DFT results

[r²SCAN] monoclinic BeGaSiN3 in #9: net moment per formula unit = 0.00 μB
[r2SCAN+rVV10] tetragonal K3NaIr8Zn4Ge8 in #99: net magnetic moment = 0.00 μB per formula unit
[r²SCAN] monoclinic Sc5NpN6 in #12: net magnetic moment = 0.00 μB per formula unit
[r²SCAN] monoclinic TiTaO4 in #14 (remark: other calculations of this phase find no net moment): net moment m per formula unit = 1.00 μB
[r²SCAN] rhombohedral TiMo4 in #166: total magnetic moment = 0.00 μB per formula unit
[r2SCAN+U] triclinic Ca4Ni3Cr(P2O7)4 in #1 (remark: the magnetic order is undecided): total magnetic moment per formula unit = 2.00 μB
[PBEsol] tetragonal Fe14CoNi in #139 (remark: another spin order may be lower): net magnetic moment = 35.46 μB per formula unit
[PBE] LaEuNi2O6 in Pmc21: total magnetic moment = 0.00 μB per formula unit
[r²SCAN] WN2 in Cm: total magnetic moment = 0.00 μB per formula unit
[r2SCAN+rVV10] monoclinic AgSbTe in #12: net magnetic moment = 0.00 μB/formula unit
[rev-vdW-DF2] hexagonal MoCrTe4 in #187 (remark: other calculations of this phase find no net moment): net moment per formula unit = 2.03 μB
[PBEsol] 2H-BaMnO3 in #194 (remark: not the ground state): magnetic moment per formula unit = 2.99 μB